DFT results

When LiO6Ti3 (space group No. 8) is calculated with r2SCAN, the cell volume is 204.8 Å³, the number of atoms in the cell is 20 and the volume per atom is 10.24 Å³. We ran r2SCAN on CrGe2Hf (space group No. 55) and found that its volume of the unit cell (48 atoms) is 774.7 Å³. We ran PBE on Be3EuRh2 (space group No. 191) and found that its unit cell volume is 85.80 Å³ and its number of formula units Z is 1. We ran r2SCAN on K2TaAsO6 (space group Fm-3m) and found that its unit cell volume is 454.4 Å³ and its number of formula units Z is 4. When Si2TiZr2 (space group No. 127) is calculated with r2SCAN+rVV10, the unit cell volume is 176.0 Å³ and the number of atoms in the cell is 10. When Al2GaZn2 (space group No. 164) is calculated with r2SCAN, the volume of the unit cell is 87.13 Å³ and the number of atoms in the cell is 5. When Ge2Pd6S (space group No. 189) is calculated with r2SCAN, the unit cell volume is 134.6 Å³ and the number of atoms in the cell is 9. When In2AlGaSe4 (space group C2) is calculated with LDA, the unit cell volume is 406.7 Å³ and the number of formula units Z is 2. We ran r2SCAN+rVV10 on MgCN2 (space group Cmcm) and found that its cell volume V is 639.8 Å³, its number of formula units Z is 12 and its volume per atom is 13.33 Å³. When Hg2Mg2Se3Te (space group No. 160) is calculated with PET-OMat-S (machine-learned potential), the cell volume V (hexagonal axes) is 733.3 Å³ and the number of atoms in the cell is 24. When FeGa2O6Ti6 (space group No. 12) is calculated with r2SCAN, the cell volume V is 354.3 Å³ and the number of formula units Z is 2. We ran HSE06 on InAl3PAs3 (space group Pmm2) and found that its volume of the unit cell (8 atoms) is 187.8 Å³. We ran r2SCAN on Al3C6Zr4 (space group No. 160) and found that its cell volume (hexagonal axes, Z = 3) is 494.1 Å³ and its volume per atom is 12.67 Å³. When AlGa3InN5 (space group No. 160) is calculated with optPBE-vdW, the volume of the unit cell (hexagonal axes) is 373.3 Å³ and the number of formula units Z is 3. We ran r2SCAN+rVV10 on ClF8Nb (space group No. 54) and found that its cell volume (40 atoms) is 576.4 Å³. When CoInSn (space group P4/mbm) is calculated with PBEsol, the unit-cell volume is 214.6 Å³ and the number of formula units Z is 4. When AgF5K2Pd (space group No. 123) is calculated with r2SCAN+rVV10, the unit-cell volume (9 atoms) is 158.9 Å³ and the volume per atom is 17.66 Å³. When LiF2H (space group R-3m) is calculated with SevenNet-0 (machine-learned potential), the unit cell volume (hexagonal axes) is 107.2 Å³ and the number of formula units Z is 3. We ran r2SCAN+rVV10 on PbBeS2 (space group I4/mcm) and found that its volume of the conventional unit cell is 304.8 Å³ and its number of atoms in the cell is 16. We ran PBEsol on Al3N2As (space group P3m1) and found that its cell volume is 81.15 Å³ and its number of atoms in the cell is 6. We ran PET-OMat-S+D3(BJ) (machine-learned potential) on BaN2Na4 (space group No. 141) and found that its cell volume V (28 atoms) is 600.2 Å³. We ran GFN1-xTB (tight binding) on AsGa (space group No. 194) and found that its conventional cell volume is 79.24 Å³, its number of atoms in the cell is 4 and its volume per atom is 19.81 Å³. When IrTa (space group No. 65) is calculated with HSE06, the volume of the unit cell is 127.0 Å³ and the number of formula units Z is 4. We ran PBEsol0 on Cd3SnTe4 (space group I-42m) and found that its unit cell volume is 584.1 Å³ and its number of atoms in the cell is 16. We ran optB88-vdW on LaRu2SiAs (space group I4mm) and found that its conventional cell volume (Z = 2) is 186.0 Å³. We ran PET-OMat-S (machine-learned potential) on Au3W (space group No. 225) and found that its unit-cell volume is 276.3 Å³ and its number of formula units Z is 4. We ran r2SCAN on Au2Ba8Ge (space group No. 8) and found that its conventional cell volume is 1060 Å³ and its number of formula units Z is 2. When SiO2 (space group I41/amd) is calculated with PET-MAD-S 1.6+D3(BJ) (machine-learned potential), the conventional cell volume is 101.2 Å³, the number of atoms in the cell is 12 and the volume per atom is 8.436 Å³. When Al4As2GaSb3 (space group No. 119) is calculated with r2SCAN, the cell volume is 535.1 Å³ and the number of atoms in the cell is 20. When MgAl2SiP4 (space group I-42m) is calculated with r2SCAN, the unit cell volume (Z = 2) is 331.2 Å³ and the volume per atom is 20.70 Å³. We ran r2SCAN+U on TlVMoCl6 (space group P3m1) and found that its unit cell volume is 263.8 Å³ and its number of atoms in the cell is 9. We ran HSE06 on As3Ge2P (space group No. 25) and found that its conventional cell volume is 308.5 Å³ and its number of formula units Z is 2.